Computed values

CHGNet 0.3.0 (machine-learned potential) run on GaV (Cmcm, No. 63), biaxial ε_∥ = -0.75%, (001) plane finished: lowest optical phonon frequency at Γ (imaginary shown as negative) = 52.80 cm-1
r²SCAN run on Ni3RhSe8 (R-3, No. 148), (2-1-13) slab finished: γ_surf = 0.49 J/m2
r2SCAN+rVV10 run on CrNa3Te6V2 (C2/m, No. 12) finished: density of states at the Fermi level = 0.31 per eV per atom
r2SCAN+rVV10 run on ZnCd3As4P4 (P1) finished: m_h* (harmonic average over directions) = 0.226 m_0, ΔH_mix relative to CdAsP (I212121) and ZnAsP (I212121) = 4.862 meV per atom
r2SCAN with spin–orbit coupling run on triclinic CaHO4P (P1, No. 1), holes (remark: The holes are so heavy that they may hop rather than move in bands, which the calculation assumes) finished: maximum S²σ/τ at 300 K = 3.5 ×10¹⁰ W/(m K² s), maximum S²σ/τ at 600 K = 3.0 ×10¹⁰ W/(m K² s), maximum S²σ/τ at 900 K = 3.4 ×10¹⁰ W/(m K² s)
r²SCAN run on Pb3SnS2Se2 (R-3m) finished: lowest optical phonon frequency at Γ (imaginary shown as negative) = -49.54 cm-1
r²SCAN run on anorthite (CaAl2Si2O8) (P-1) finished: energy above hull (E_hull) = 4 meV per atom, E_coh = 6.42 eV per atom, ρ_calc = 2.77 g cm⁻³; vs experiment: density = 2.76 g/cm³ (anorthite, specific gravity)
r²SCAN run on Co2Ti (P6_3/mmc, No. 194) finished: small-sphere absorption in water over the 400–700 nm range = 11 μm²/μm³, small-sphere absorption in water over the 700–1350 nm range = 3.9 μm²/μm³
r2SCAN+D4 run on brannerite CdO6V2 finished: bulk modulus = 96 GPa
r2SCAN+rVV10 with HSE06 band edges run on Ba5Sb4 (Cmce, No. 64), C-for-Sb substitution (CSb), Wyckoff position 8f (0, 0.11, 0.61) finished: (−/0) charge transition level above the VBM = 0.45 eV, (−/0) charge transition level below the CBM = 0.27 eV
r²SCAN run on O2Ti-II (Pbcn, No. 60) finished: Ti RMS displacement per axis at 298 K = 0.067 Å, O RMS displacement per axis at 298 K = 0.071 Å
r²SCAN run on ZnZr2 (I4/mcm, No. 140) finished: product of resistivity and electron mean free path along the least favourable axis = 20.1 ×10⁻¹⁶ Ω m²